AgLaPt3Y3 (Pmm2) by DFT-r2SCAN => volume of the conventional unit cell 188.2 Å³, number of formula units Z 1
CuF6MoRb2 (Fm-3m) by DFT-PBE => unit cell volume 655.6 Å³, number of formula units Z 4
H4InTh2 (I4/mcm) by DFT-r2SCAN => cell volume V 397.3 Å³, number of atoms in the cell 28
Bi2InO3I3 (Pmmn) by r2SCAN+rVV10 => cell volume V (18 atoms) 439.6 Å³
Mn2CuAuIn8 (P422) by DFT-PBE (remark: not the ground state) => unit cell volume (12 atoms) 256.2 Å³
Bi2LaO3 (P-3m1) by r2SCAN+rVV10 => unit-cell volume (12 atoms) 248.4 Å³
CaSrTe4Th (P2/m) by r2SCAN+rVV10 => volume of the unit cell (7 atoms) 270.1 Å³
Cd3Ni4Ti (I4/mmm) by BEEF-vdW => unit cell volume (16 atoms) 241.7 Å³
ordered ZrS1.5Se0.5 (P3m1) by DFT (LDA) => unit cell volume (6 atoms) 133.0 Å³
InNiO3 (R3c) by DFT-PBEsol (remark: doubtful) => unit cell volume (hexagonal axes) 311.1 Å³, number of atoms in the cell 30, volume per atom 10.37 Å³
Ga2MnNaO5 (C2/m) by r2SCAN+U => unit cell volume 397.4 Å³, number of atoms in the cell 36
PAsO4 (Pnma) by DFT (LDA) (remark: doubtful: it relaxed to a cell whose proportions differ from the given one's by over 8%) => cell volume (24 atoms) 276.5 Å³, volume per atom 11.52 Å³
CuSi2 (P4/mmm) by DFT-PBEsol => unit cell volume 41.47 Å³, number of atoms in the cell 3
B6Ca (Pm-3m) by r2SCAN+rVV10 => cell volume 70.49 Å³, number of atoms in the cell 7, volume per atom 10.07 Å³
Sr2RhO4 (I4/mmm) by DFT-r2SCAN => volume of the unit cell 191.2 Å³, number of atoms in the cell 14
ordered GaP0.75As0.25 (P3m1) by DFT-r2SCAN => volume of the unit cell (8 atoms) 166.8 Å³
In12SbSn3 (P4/mmm) by DFT-r2SCAN => unit cell volume (Z = 1) 430.6 Å³
Y3Zr2N4 (P-3m1) by DFT-PBEsol => volume of the conventional unit cell 133.6 Å³, number of atoms in the cell 9
O3SrTi (P4mm) by rev-vdW-DF2 => volume of the conventional unit cell 60.63 Å³, number of atoms in the cell 5
ZnInGaO4 (P2/m) by DFT-HSE06 => unit cell volume 163.4 Å³, number of formula units Z 2
CdHgMgTe3 (Imm2) by PET-MAD-S 1.6 (machine-learned potential) => volume of the unit cell (12 atoms) 417.4 Å³
NiSi2Zr (Pmn21) by PET-OMat-S (machine-learned potential) => volume of the unit cell (Z = 2) 115.8 Å³
Au2Br3IRb6 (C2) by PET-MAD-S 1.6+D3(BJ) (machine-learned potential) => unit cell volume 1003 Å³, number of formula units Z 2
Mo2Nb2Se5Te3 (P3m1) by PBE+D3(BJ) => volume of the conventional unit cell 264.7 Å³, number of formula units Z 1
α-SSn by HSEsol => volume of the conventional unit cell (8 atoms) 189.9 Å³
Hg2PaSe6Tl3 (C2/m) by r2SCAN+rVV10 => unit cell volume (24 atoms) 693.8 Å³, volume per atom 28.91 Å³
Cs2SrVCl6 (Fm-3m) by r2SCAN+U+rVV10 => volume of the unit cell 1192 Å³, number of atoms in the cell 40
Fe16Hf6Si7 (Fm-3m) by DFT-r2SCAN => unit cell volume (Z = 4) 1543 Å³
AsIn3NP (Imm2) by DFT-PBEsol => unit cell volume 269.4 Å³, number of formula units Z 2, volume per atom 22.45 Å³
ordered Mg0.6Zn0.4O (C2/m) by rigid-ion Morse (force field) => cell volume V (20 atoms) 186.7 Å³
AlCr (Pm-3m) by DFT (LDA) (remark: not the ground state) => cell volume V 26.12 Å³, number of atoms in the cell 2
YIr2Si2 (I4/mmm) by DFT-r2SCAN => unit cell volume 163.9 Å³, number of formula units Z 2